First-principles data

krypton (Kr) in P63/mmc by B3PW91 -> calculated lowest direct band-gap energy E_dir 9.222 eV; vs measured: Kr (solid, Fm-3m): band gap 11.6 eV (single crystal)